Computed values

Formula & Symmetry & Method & Highest vibration at Γ, with the longitudinal shift [cm⁻¹] \\
\hline
MnGaGeO5 & Pnnm, no. 58 & r²SCAN+U, with HSE06's ε∞ & 907 \\